Simulation summary

r2SCAN+rVV10 run on Rb3KI4 in P2/c finished: electric field gradient V_zz at K = -0.092 ×10²¹ V/m², η of the EFG at K = 0.43, K quadrupolar coupling constant C_Q (absolute value) = 0.134 MHz, max. NQR freq. (K) = 0.069 MHz